Simulation summary

1. Sn(110)/Y2SiO5(11-1), coincidence cell 2: r2SCAN+rVV10 (remark: this method failed a lab check: work of separation) interfacial work of separation 0.773 J/m²
2. CuAl(11-2)/CaO(100): r2SCAN+rVV10 (remark: this method failed a lab check: work of separation) interfacial work of separation 1.11 J/m²
3. AlB2-type YSi2(10-11)/WC(10-11): r2SCAN+rVV10 interfacial work of separation 3.41 J/m², shortest film–substrate distance 2.47 Å, Φ(YSi2) − Φ(WC) -0.08 eV
4. Fm-3m ThGe(100) on Immm LiC(112): r2SCAN+rVV10 (remark: this method failed a lab check: work of separation) interfacial work of separation 0.775 J/m²
5. CdTe(110)/trigonal Si3N4(10-10): r2SCAN+rVV10 interfacial work of separation 1.06 J/m², shortest film–substrate distance 2.18 Å, interface dipole barrier -0.23 eV
6. Pt(100)/cubic BN(110): r2SCAN+rVV10 (remark: this method failed a lab check: work of separation) interfacial work of separation 1.99 J/m²
7. ScAl3N4(010) [wurtzite (11-20)]/HfSe3(10-1): r2SCAN+rVV10 interfacial work of separation 0.77 J/m², shortest film–substrate distance 2.09 Å, interface dipole barrier -1.27 eV
8. MnF2(101)/SnO2(101), coincidence cell 3: r2SCAN+rVV10 interfacial work of separation 2.35 J/m², shortest film–substrate distance 2.06 Å, interface dipole barrier -0.628 eV
9. Sr3SiO(100)/ZnTiO3(10-14): r2SCAN+rVV10 interfacial work of separation 1.45 J/m², shortest film–substrate distance 2.31 Å
10. SrO(100)/BaTe(100): r2SCAN+rVV10 interfacial work of separation 0.608 J/m², shortest film–substrate distance 2.72 Å, interface dipole barrier -1.30 eV
11. P4/mbm RbAlF4(001) on C2221 Y3TaO7(010): r2SCAN+rVV10 interfacial work of separation 1.07 J/m², shortest film–substrate distance 2.38 Å, interface dipole barrier -2.20 eV
12. PrN(100)/BiOF(001): r2SCAN+rVV10 interfacial work of separation 1.20 J/m², shortest film–substrate distance 2.46 Å, interface dipole barrier -0.50 eV
13. LaS(100)/YP(100): r2SCAN+rVV10 interfacial work of separation 1.86 J/m², shortest film–substrate distance 2.90 Å, Φ(LaS) − Φ(YP) -1.91 eV
14. cubic TaN(100)/Mg2SiO4(100): r2SCAN+rVV10 (remark: this method failed a lab check: work of separation) interfacial work of separation 1.36 J/m²
15. Rb2S3(110)/Al6Ge5(11-20): r2SCAN+rVV10 interfacial work of separation 0.811 J/m², shortest film–substrate distance 2.20 Å, interface dipole barrier -1.11 eV
16. Cr(110) deposited on La2SiO5(100): r2SCAN+rVV10 (remark: this method failed a lab check: a work of adhesion's change between two substrates) interfacial work of separation 1.32 J/m², adhesion work (no more than twice the surface energy of the metal) 1.32 J/m², Young–Dupré contact angle 125 degrees